{"compound": "MnFe4Pt3", "space_group": "Pmm2", "method": "HSEsol", "remark": "not the ground state; doubtful: this method may have relaxed the cell to another structure than the given one", "cell volume V [Å³]": 110.6, "number of formula units Z": 1}
{"compound": "In₂PAs", "space_group": "P3m1, no. 156", "method": "revTPSS", "cell volume [Å³]": 108.8, "number of formula units Z": 1}
{"compound": "Si3C5", "space_group": "P-43m", "method": "r2SCAN meta-GGA", "cell volume (8 atoms) [Å³]": 73.30}
{"compound": "Al₄TeSeS₂Br₄", "space_group": "P1, no. 1", "method": "SCAN+rVV10", "volume of the conventional unit cell (Z = 1) [Å³]": 341.0}